Computed values

According to r²SCAN+rVV10, Pnma CoB(110) on P-6m2 WC(10-11) has a W_sep of 5.04 J/m², a minimum atom–atom distance between film and substrate of 1.67 angstrom and a work function difference (CoB minus WC) of 0.953 eV.
At the r2SCAN level, Y2ScAl6 in P6/mmm shows an avg. Im ε_inter for λ from 800 to 2500 nm of 23.
According to GFN1-xTB (tight binding), ordered In0.2Al0.8P0.6As0.4 in Imm2, #44 (-3.6% biaxial strain in the (001) plane) has a cell volume per atom of 21.5 Å³ per atom.
At the HSE06 level, C20H20F4N8O10 in P-1, #2 shows a calculated min. direct gap of 4.30 eV and a calculated SOC-corrected band gap of 4.30 eV.
According to optPBE-vdW, a neutral manganese-on-iron antisite defect (next to 2 Mn and 6 Si) in FeMnSi in P3m1, #156 (36-atom cell) (remark: not the ground state; doubtful: the moment doesn't fit the electron count, so bands are partly filled on this k-mesh) has a total magnetization of the cell of 14.77 μB and a maximum atom-resolved spin moment of 2.185 μB.
At the r2SCAN level, La3Pt2Si3 in Cmcm, #63 shows a density of states at the Fermi energy of 0.37 per eV per atom.
At the r2SCAN level, MnSiTa in Amm2, #38 shows a largest spin magnetic moment in an atom-centered sphere of 2.56 μB and a relative energy of the lowest-lying non-altermagnetic spin structure (lowest altermagnet taken as zero) of -31 meV per magnetic atom.
According to r2SCAN, BaFe2Al9 in P6/mmm has a Ba 5p electron count per atom (filled states) of 5.9, a centroid of the occupied Ba 5p PDOS (EF = 0) of -13.70 eV, a Fe 3d electron count per atom (filled states) of 7.2, a centroid of the occupied Fe 3d PDOS (EF = 0) of -1.74 eV, an Al 3p electron count per atom (filled states) of 2.2 and a centroid of the occupied Al 3p PDOS (EF = 0) of -3.30 eV.
At the PBEsol+DMFT level, RhIn2 in P4/mmm shows a largest long-lived d-shell local moment in the paramagnetic state of 0.054 μB, a maximum instantaneous local moment of a d shell of 1.141 μB and a quasiparticle mass enhancement factor m*/mb of 1.062.
At the r2SCAN level, RhPdSi2 in Pmc21 shows a real part of the relative permittivity at 633 nm of 11 and an imaginary part of the dielectric constant at a wavelength of 633 nm of 15.
At the r²SCAN with HSE06 band edges level, Tb on Ge's site in Ge(SeO3)2 in P21/c (remark: 4f levels left out) shows a trap level Et − Ev (−/0) of 1.33 eV and a trap depth Ec − Et (−/0) of 4.50 eV.
At the r2SCAN level, AgAuF7 in Pnma, #62 shows a ρ of 5.21 g/cm3.
At the r2SCAN level, AgGa3Ge4Sr2 in P-4m2, #115 shows an Im ε_inter at ħω = 3 eV of 19 and an Im ε_inter at ħω = 5 eV of 6.1.
According to r²SCAN+rVV10, the BiClTe/In2Se3-tet vdW heterojunction has a binding energy between the layers of 11.5 meV/Å², a vertical distance between the layers of 3.63 angstrom and a potential step due to the interface dipole of -0.0203 eV.
At the HSE06 level, a substitutional scandium impurity at the niobium site in glassy O71.43Nb28.57 (mean over sites) (remark: this method failed its lab check; a learned potential made the glass) shows a trap level Et − Ev (−/0) of 2.42 eV, a trap depth Ec − Et (−/0) of 1.89 eV, a trap level Et − Ev (2−/−) of 1.14 eV, a trap depth Ec − Et (2−/−) of 3.17 eV, a trap level Et − Ev (2−/0) of 1.78 eV and a trap depth Ec − Et (2−/0) of 2.53 eV.
At the r²SCAN+rVV10 with HSE06 band edges level, monoclinic ZrS3(001) on an antifluorite Mg2Si(110) substrate shows a band offset VBM(ZrS3) − VBM(Mg2Si) of -1.05 eV and a band offset CBM(ZrS3) − CBM(Mg2Si) of 0.382 eV.